compound & space group & functional & result \\
\hline
Sr$_6$Bi$_2$AsI$_3$ & C2/m, No. 12 & r2SCAN+rVV10 & EFG V$_{zz}$ (Bi) 12.8 ×10²¹ V/m²; bismuth electric field gradient (EFG) asymmetry parameter 0.00; magnitude of the Bi quadrupole coupling constant 130 MHz; Bi NQR frequency ν$_{NQR}$ (highest line) 21.7 MHz; EFG V$_{zz}$ (As) 3.89 ×10²¹ V/m²; arsenic electric field gradient (EFG) asymmetry parameter 0.00 \\
NaTl$_3$Nb$_4$O$_9$(PO$_4$)$_2$ & Ama2, No. 40 & r2SCAN & EFG V$_{zz}$ (Na) 1.29 ×10²¹ V/m²; sodium electric field gradient (EFG) asymmetry parameter 0.17; magnitude of the Na quadrupole coupling constant 3.23 MHz; Na NQR frequency ν$_{NQR}$ (highest line) 1.62 MHz \\
Ti2Cr4Zn3C3 & C2/c & r2SCAN & EFG V$_{zz}$ (Ti) 2.24 ×10²¹ V/m²; titanium electric field gradient (EFG) asymmetry parameter 0.16; magnitude of the Ti quadrupole coupling constant 13.4 MHz; Ti NQR frequency ν$_{NQR}$ (highest line) 2.86 MHz \\
RbTl2AsBr6 & R-3 & r2SCAN+rVV10 & EFG V$_{zz}$ (Rb) 3.48 ×10²¹ V/m²; rubidium electric field gradient (EFG) asymmetry parameter 0.00; magnitude of the Rb quadrupole coupling constant 11.2 MHz; Rb NQR frequency ν$_{NQR}$ (highest line) 5.61 MHz; EFG V$_{zz}$ (Tl) 1.17 ×10²¹ V/m²; thallium electric field gradient (EFG) asymmetry parameter 0.00 \\
Gd$_2$YMg$_3$AuGa$_2$ & Amm2, No. 38 & r2SCAN & EFG V$_{zz}$ (Gd) -8.92 ×10²¹ V/m²; gadolinium electric field gradient (EFG) asymmetry parameter 0.83; magnitude of the Gd quadrupole coupling constant 274 MHz; Gd NQR frequency ν$_{NQR}$ (highest line) 152 MHz; EFG V$_{zz}$ (Y) -4.67 ×10²¹ V/m²; yttrium electric field gradient (EFG) asymmetry parameter 0.56 \\
Tl2Po3 & C2/c & r2SCAN+rVV10 & EFG V$_{zz}$ (Tl) 6.66 ×10²¹ V/m²; thallium electric field gradient (EFG) asymmetry parameter 0.88 \\
Na$_2$LiCe$_3$S$_6$ & C2/m, No. 12 & r2SCAN & EFG V$_{zz}$ (Na) 0.084 ×10²¹ V/m²; sodium electric field gradient (EFG) asymmetry parameter 0.03; magnitude of the Na quadrupole coupling constant 0.211 MHz; Na NQR frequency ν$_{NQR}$ (highest line) 0.106 MHz; EFG V$_{zz}$ (Li) 0.008 ×10²¹ V/m²; lithium electric field gradient (EFG) asymmetry parameter 0.07 \\
CeCu2P2 & P-3m1 & r2SCAN & EFG V$_{zz}$ (Cu) 1.22 ×10²¹ V/m²; copper electric field gradient (EFG) asymmetry parameter 0.00; magnitude of the Cu quadrupole coupling constant 6.49 MHz; Cu NQR frequency ν$_{NQR}$ (highest line) 3.25 MHz; EFG V$_{zz}$ (P) 0.173 ×10²¹ V/m²; phosphorus electric field gradient (EFG) asymmetry parameter 0.00 \\
CuSbTe & P213 & r2SCAN & EFG V$_{zz}$ (Cu) -0.53 ×10²¹ V/m²; copper electric field gradient (EFG) asymmetry parameter 0.00; magnitude of the Cu quadrupole coupling constant 2.82 MHz; Cu NQR frequency ν$_{NQR}$ (highest line) 1.41 MHz; EFG V$_{zz}$ (Sb) 19.6 ×10²¹ V/m²; antimony electric field gradient (EFG) asymmetry parameter 0.00 \\
YNi$_2$Al$_{10}$ & Cmcm, No. 63 & r2SCAN & EFG V$_{zz}$ (Y) 1.55 ×10²¹ V/m²; yttrium electric field gradient (EFG) asymmetry parameter 0.56; EFG V$_{zz}$ (Ni) -0.94 ×10²¹ V/m²; nickel electric field gradient (EFG) asymmetry parameter 0.89; magnitude of the Ni quadrupole coupling constant 3.70 MHz; Ni NQR frequency ν$_{NQR}$ (highest line) 2.08 MHz \\
USnTe & P4/nmm, No. 129 & r2SCAN+rVV10 & EFG V$_{zz}$ (Sn) -30.4 ×10²¹ V/m²; tin electric field gradient (EFG) asymmetry parameter 0.00; EFG V$_{zz}$ (Te) 0.51 ×10²¹ V/m²; tellurium electric field gradient (EFG) asymmetry parameter 0.00 \\
Ba5Ag2Au & C2/c & r2SCAN & EFG V$_{zz}$ (Ag) -3.67 ×10²¹ V/m²; silver electric field gradient (EFG) asymmetry parameter 0.79 \\
Na$_2$MoReO$_6$ & P2$_1$/c, No. 14 & r2SCAN+U & EFG V$_{zz}$ (Na) -0.57 ×10²¹ V/m²; sodium electric field gradient (EFG) asymmetry parameter 0.87; magnitude of the Na quadrupole coupling constant 1.43 MHz; Na NQR frequency ν$_{NQR}$ (highest line) 0.799 MHz; EFG V$_{zz}$ (Mo) 0.59 ×10²¹ V/m²; molybdenum electric field gradient (EFG) asymmetry parameter 0.47 \\
LaNi4Pd & Cmmm & r2SCAN & EFG V$_{zz}$ (La) 8.26 ×10²¹ V/m²; lanthanum electric field gradient (EFG) asymmetry parameter 0.04; magnitude of the La quadrupole coupling constant 41.2 MHz; La NQR frequency ν$_{NQR}$ (highest line) 8.82 MHz; EFG V$_{zz}$ (Pd) -13.0 ×10²¹ V/m²; palladium electric field gradient (EFG) asymmetry parameter 0.66 \\
RbKHF & R3m, No. 160 & r2SCAN & EFG V$_{zz}$ (Rb) -1.78 ×10²¹ V/m²; rubidium electric field gradient (EFG) asymmetry parameter 0.00; magnitude of the Rb quadrupole coupling constant 5.76 MHz; Rb NQR frequency ν$_{NQR}$ (highest line) 2.88 MHz; EFG V$_{zz}$ (K) 0.80 ×10²¹ V/m²; potassium electric field gradient (EFG) asymmetry parameter 0.00 \\
8H perovskite NaBa$_4$Ru$_3$O$_{12}$ & - & r2SCAN & EFG V$_{zz}$ (Na) -0.28 ×10²¹ V/m²; sodium electric field gradient (EFG) asymmetry parameter 0.00; magnitude of the Na quadrupole coupling constant 0.693 MHz; Na NQR frequency ν$_{NQR}$ (highest line) 0.347 MHz \\
Y$_2$NiRhAl$_4$ & Amm2, No. 38 & r2SCAN & EFG V$_{zz}$ (Ni) 2.49 ×10²¹ V/m²; nickel electric field gradient (EFG) asymmetry parameter 0.70; magnitude of the Ni quadrupole coupling constant 9.76 MHz; Ni NQR frequency ν$_{NQR}$ (highest line) 5.26 MHz; EFG V$_{zz}$ (Rh) 1.83 ×10²¹ V/m²; rhodium electric field gradient (EFG) asymmetry parameter 0.37 \\
YPt2In & P63/mmc & r2SCAN & EFG V$_{zz}$ (Y) -3.95 ×10²¹ V/m²; yttrium electric field gradient (EFG) asymmetry parameter 0.00; EFG V$_{zz}$ (In) 14.9 ×10²¹ V/m²; indium electric field gradient (EFG) asymmetry parameter 0.00; magnitude of the In quadrupole coupling constant 278 MHz; In NQR frequency ν$_{NQR}$ (highest line) 46.4 MHz \\
Sc5Bi4 & I4/m & r2SCAN+rVV10 & EFG V$_{zz}$ (Bi) -13.4 ×10²¹ V/m²; bismuth electric field gradient (EFG) asymmetry parameter 0.49; magnitude of the Bi quadrupole coupling constant 136 MHz; Bi NQR frequency ν$_{NQR}$ (highest line) 22.3 MHz \\
K$_3$Se$_2$S & P$\bar{6}$2m, No. 189 & r2SCAN+rVV10 & EFG V$_{zz}$ (Se) 62.6 ×10²¹ V/m²; selenium electric field gradient (EFG) asymmetry parameter 0.00; EFG V$_{zz}$ (S) 28.3 ×10²¹ V/m²; sulfur electric field gradient (EFG) asymmetry parameter 0.00; magnitude of the S quadrupole coupling constant 47.5 MHz; S NQR frequency ν$_{NQR}$ (highest line) 23.8 MHz \\
Ca$_2$Pt$_4$Zn$_3$ & Cmce, No. 64 & r2SCAN & EFG V$_{zz}$ (Ca) 1.11 ×10²¹ V/m²; calcium electric field gradient (EFG) asymmetry parameter 0.14; magnitude of the Ca quadrupole coupling constant 1.10 MHz; Ca NQR frequency ν$_{NQR}$ (highest line) 0.235 MHz \\
Sc$_3$Rh$_2$Ga & P4/mmm, No. 123 & r2SCAN & EFG V$_{zz}$ (Rh) -1.63 ×10²¹ V/m²; rhodium electric field gradient (EFG) asymmetry parameter 0.00; EFG V$_{zz}$ (Ga) -0.33 ×10²¹ V/m²; gallium electric field gradient (EFG) asymmetry parameter 0.00; magnitude of the Ga quadrupole coupling constant 1.37 MHz; Ga NQR frequency ν$_{NQR}$ (highest line) 0.684 MHz \\
TlLuMnSe$_3$ & Cmcm, No. 63 & r2SCAN+rVV10 & EFG V$_{zz}$ (Mn) -3.61 ×10²¹ V/m²; manganese electric field gradient (EFG) asymmetry parameter 0.04; magnitude of the Mn quadrupole coupling constant 28.8 MHz; Mn NQR frequency ν$_{NQR}$ (highest line) 8.65 MHz \\
CaAu$_3$InAl & C2/c, No. 15 & r2SCAN & EFG V$_{zz}$ (Ca) 1.61 ×10²¹ V/m²; calcium electric field gradient (EFG) asymmetry parameter 0.33; magnitude of the Ca quadrupole coupling constant 1.59 MHz; Ca NQR frequency ν$_{NQR}$ (highest line) 0.337 MHz; EFG V$_{zz}$ (In) 22.2 ×10²¹ V/m²; indium electric field gradient (EFG) asymmetry parameter 0.12 \\
La7CuBr12 & R-3 & r2SCAN+rVV10 & EFG V$_{zz}$ (Cu) 1.89 ×10²¹ V/m²; copper electric field gradient (EFG) asymmetry parameter 0.00; magnitude of the Cu quadrupole coupling constant 10.1 MHz; Cu NQR frequency ν$_{NQR}$ (highest line) 5.04 MHz \\
Ni2In-type SrH$_2$ & - & r2SCAN & EFG V$_{zz}$ (Sr) 8.76 ×10²¹ V/m²; strontium electric field gradient (EFG) asymmetry parameter 0.00; magnitude of the Sr quadrupole coupling constant 64.6 MHz; Sr NQR frequency ν$_{NQR}$ (highest line) 10.8 MHz \\
Cs$_2$MgInSb$_2$ & Ibam, No. 72 & r2SCAN+rVV10 & EFG V$_{zz}$ (Sb) 16.0 ×10²¹ V/m²; antimony electric field gradient (EFG) asymmetry parameter 0.88; magnitude of the Sb quadrupole coupling constant 211 MHz; Sb NQR frequency ν$_{NQR}$ (highest line) 56.8 MHz \\
RuRh2Zn & P4/mmm & r2SCAN & EFG V$_{zz}$ (Zn) -1.47 ×10²¹ V/m²; zinc electric field gradient (EFG) asymmetry parameter 0.00; magnitude of the Zn quadrupole coupling constant 4.34 MHz; Zn NQR frequency ν$_{NQR}$ (highest line) 1.30 MHz \\
Cl$_6$KRuTl$_2$ & Pmmn, No. 59 & r2SCAN+rVV10 & EFG V$_{zz}$ (Ru) -18.4 ×10²¹ V/m²; ruthenium electric field gradient (EFG) asymmetry parameter 0.14; magnitude of the Ru quadrupole coupling constant 204 MHz; Ru NQR frequency ν$_{NQR}$ (highest line) 61.1 MHz \\
SrPd$_{12}$ & I4/mmm, No. 139 & r2SCAN & EFG V$_{zz}$ (Sr) 0.41 ×10²¹ V/m²; strontium electric field gradient (EFG) asymmetry parameter 0.00; magnitude of the Sr quadrupole coupling constant 3.05 MHz; Sr NQR frequency ν$_{NQR}$ (highest line) 0.509 MHz \\
Na$_2$CdSnSe$_2$S$_2$ & C2, No. 5 & r2SCAN+rVV10 & EFG V$_{zz}$ (Cd) -12.1 ×10²¹ V/m²; cadmium electric field gradient (EFG) asymmetry parameter 0.46; EFG V$_{zz}$ (Sn) 6.90 ×10²¹ V/m²; tin electric field gradient (EFG) asymmetry parameter 0.38; EFG V$_{zz}$ (Se) 32.9 ×10²¹ V/m²; selenium electric field gradient (EFG) asymmetry parameter 0.43 \\
NaCSO$_3$Cl$_3$·H$_2$O & P2$_1$/c, No. 14 & r2SCAN+rVV10 & EFG V$_{zz}$ (Na) -0.98 ×10²¹ V/m²; sodium electric field gradient (EFG) asymmetry parameter 0.84; magnitude of the Na quadrupole coupling constant 2.47 MHz; Na NQR frequency ν$_{NQR}$ (highest line) 1.37 MHz; EFG V$_{zz}$ (C) -2.44 ×10²¹ V/m²; carbon electric field gradient (EFG) asymmetry parameter 0.11 \\